DFT results

| crystal | symmetry | method | remark | result |
|---|---|---|---|---|
| monoclinic HgBaF4 | C2/m | r2SCAN | - | M_tot per f.u. 0.00 μB |
| cubic AlRhSr | P2_13 | r2SCAN | - | net magnetic moment 0.00 μB per formula unit |
| Sc2Ti2CBi2 | I4/mmm | r2SCAN | - | magnetic moment 0.00 μB/formula unit |
| hexagonal AlCuTh | P6_3/mmc | r2SCAN | - | net magnetic moment 0.00 μB per formula unit |
| hexagonal Ho4Ba3O9 | P-6 | r2SCAN | 4f moments left out | magnetic moment 0.00 μB/formula unit |
| triclinic Ti5Li7O12 | P1 | r2SCAN+U | - | total spin moment 3.00 μB per formula unit |
| orthorhombic Ti5PtO12 | F222 | r2SCAN+U | - | total spin moment per formula unit 0.00 μB |
| monoclinic TcMgO4F | C2/c | r2SCAN+rVV10 | - | total magnetic moment per formula unit 0.00 μB |
| Sr2SnIrO6 | C2/m | r2SCAN | another spin order may be lower | net magnetic moment 0.99 μB/formula unit |
| kamiokite (Mo3Fe2O8) | - | PBE | in its own antiferromagnetic order | magnetic moment 0.00 μB/formula unit |
| Tl3Ce2BiSe6 | C2/m | r2SCAN+rVV10 | - | total spin moment 0.00 μB per formula unit |
| α-chromium tetrafluoride | P4_2/mnm | r2SCAN | - | magnetic moment 0.00 μB per formula unit |
| tetragonal Ni3PdMn3Fe7 | P4mm | r2SCAN | another spin order may be lower | total magnetic moment 33.65 μB per formula unit |
| cubic Ga6B | Pm-3m | r2SCAN | - | total magnetic moment 0.00 μB/formula unit |
| cubic CoRuZrGe | F-43m | PBEsol+SOC | another spin order may be lower | net magnetic moment 1.00 μB/formula unit |
| triclinic V3BiSr2O11 | P-1 | r2SCAN+U | - | total spin moment per formula unit 0.00 μB |